Computed values

Compound	Space group	Functional	Remark	Result
Hf5Fe4Al	P4/mmm	r2SCAN meta-GGA	doubtful	spin polarization ratio near the Fermi energy 26.74 %
Ag2BaGeS4(001)/potassium chloride (100) interface	-	r2SCAN+rVV10 with HSE06 band edges	-	valence band offset ΔEv (positive if lower in KCl) 2.77 eV; conduction band offset ΔEc (positive if lower in KCl) -2.19 eV